First-principles data

Crystal, Space group, Method, Result
Li6Zn5Sn, #71, DFT (PBEsol), cell volume V (Z = 2) 356.9 Å³
SrO3, #41, HSE06 hybrid DFT, unit cell volume (Z = 4) 230.7 Å³
Ba2UMgS6, #225, DFT (PBEsol), unit cell volume 989.5 Å³; number of atoms in the cell 40
Y2SSe2, #187, PET-OMat-S (machine-learned potential), unit cell volume (5 atoms) 150.4 Å³; volume per atom 30.09 Å³
EuIrSi3, I4mm, r2SCAN meta-GGA, unit cell volume (10 atoms) 176.0 Å³
Cu4Bi, #87, SOGGA, cell volume V (10 atoms) 143.9 Å³; volume per atom 14.39 Å³
In2SbBi, #122, GAM, unit cell volume (Z = 4) 657.6 Å³
VO2, I41/amd, CHGNet 0.3.0 (machine-learned potential), unit cell volume 137.3 Å³; number of formula units Z 4
SrBaSeTe, #160, PET-OMat-S+D3(BJ) (machine-learned potential), cell volume V (hexagonal axes) 433.4 Å³; number of atoms in the cell 12
rock-salt ZrC, #225, rev-vdW-DF2, conventional cell volume (8 atoms) 104.7 Å³
TaPdCuIn, #216, DFT (PBEsol), unit cell volume 253.7 Å³; number of formula units Z 4
AlSc2N3, Immm, PET-OMat-S (machine-learned potential), volume of the conventional unit cell 127.2 Å³; number of atoms in the cell 12; volume per atom 10.60 Å³